Computed values

- AuGa5Te8 (P-42m): r²SCAN+rVV10 unit cell volume (Z = 1) 426.9 Å³, volume per atom 30.49 Å³
- Y3P2Se (I4/mmm, tetragonal): DFT (r2SCAN) unit cell volume 278.0 Å³, number of atoms in the cell 12
- In4Te2SeS (Cm): PET-OMAD-S+D3(BJ) (machine-learned potential) conventional cell volume 470.4 Å³, number of atoms in the cell 16, volume per atom 29.40 Å³
- LiSr2CuO4 (P4/mmm): PET-OMat-S+D3(BJ) (machine-learned potential) unit cell volume 104.9 Å³, number of atoms in the cell 8, volume per atom 13.11 Å³
- Ni3P2 (P-4m2, tetragonal): SevenNet-l3i5 (machine-learned potential) volume of the unit cell (Z = 1) 61.33 Å³
- Sr4MgS5 (I4/mmm, tetragonal): SOGGA11 unit-cell volume (Z = 2) 529.2 Å³
- Sc2LiGa3 (P3m1, trigonal): DFT-PBEsol conventional cell volume (6 atoms) 104.0 Å³
- YGaAl2N4 (P-42m, tetragonal): PET-MAD-S 1.6 (machine-learned potential) unit cell volume 99.30 Å³, number of atoms in the cell 8
- CdZnS2 (Cm): DFT (r2SCAN) unit cell volume 357.9 Å³, number of formula units Z 4
- Na2InVF6 (P1): r²SCAN+U cell volume (10 atoms) 151.3 Å³
- RuRh8 (I4/mmm): PET-OMat-S (machine-learned potential) cell volume (Z = 2) 252.1 Å³, volume per atom 14.00 Å³
- HfMnSi2 (Pmn2_1, orthorhombic): PET-OMat-S (machine-learned potential) cell volume V 114.9 Å³, number of atoms in the cell 8